Computed values

monoclinic CrTaO₄ [P2₁/c] | r2SCAN+U | electron density of states mass 1.2 m_e | effective density of conduction states at 300 K 3.4e+19 per cm³ | distance to the next conduction band of its spin 0.00 eV | hole mass 5.0 m_e | hole density of states mass 4.9 m_e | effective density of valence states at 300 K 2.7e+20 per cm³
monoclinic Rb₂Ag₂PdCl₆ [C2/m] | r2SCAN+rVV10 | electron density of states mass 7.1 m_e | effective density of conduction states at 300 K 4.7e+20 per cm³ | distance to the next conduction band 2.36 eV | hole mass 2.7 m_e | hole density of states mass 3.4 m_e | effective density of valence states at 300 K 1.6e+20 per cm³
CsYCuBr5 [C2/c] | r2SCAN+rVV10 | electron density of states mass 0.84 m_e | effective density of conduction states at 300 K 1.9e+19 per cm³ | distance to the next conduction band 0.33 eV | hole mass 5.6 m_e | hole density of states mass 7.6 m_e | effective density of valence states at 300 K 5.2e+20 per cm³
triclinic C₁₀H₈ClMnN₃O₂ [P1̄] | r2SCAN+rVV10 | electron density of states mass 4.0 m_e | effective density of conduction states at 300 K 2e+20 per cm³ | distance to the next conduction band of its spin 0.31 eV | hole density of states mass 18 m_e | effective density of valence states at 300 K 1.9e+21 per cm³ | distance to the next valence band of its spin 0.26 eV
monoclinic CsNbOBr₄ [C2] | r2SCAN+rVV10 | electron density of states mass 6.4 m_e | effective density of conduction states at 300 K 4.1e+20 per cm³ | distance to the next conduction band 0.66 eV | hole mass 3.3 m_e | hole density of states mass 4.2 m_e | effective density of valence states at 300 K 2.2e+20 per cm³
monoclinic C₁₁H₁₈F₃NO₃ [P2₁/m] | r2SCAN+rVV10 | electron density of states mass 17 m_e | effective density of conduction states at 300 K 1.8e+21 per cm³ | distance to the next conduction band 0.00 eV | hole mass 9.7 m_e | hole density of states mass 12 m_e | effective density of valence states at 300 K 1e+21 per cm³
monoclinic IrF₅ [C2/c] | r2SCAN+rVV10 | electron density of states mass 25 m_e | effective density of conduction states at 300 K 3e+21 per cm³ | distance to the next conduction band of its spin 0.00 eV | hole mass 7.0 m_e | hole density of states mass 13 m_e | effective density of valence states at 300 K 1.1e+21 per cm³
triclinic C₁₅H₁₃N₃OS₂ [P1̄] | r2SCAN+rVV10 | electron density of states mass 3.8 m_e | effective density of conduction states at 300 K 1.9e+20 per cm³ | distance to the next conduction band 0.12 eV | hole mass 7.3 m_e | hole density of states mass 7.7 m_e | effective density of valence states at 300 K 5.4e+20 per cm³